Computed values

Ba3Zr2S7 [P42/mnm] by revTPSS => unit cell volume 1286 Å³, number of atoms in the cell 48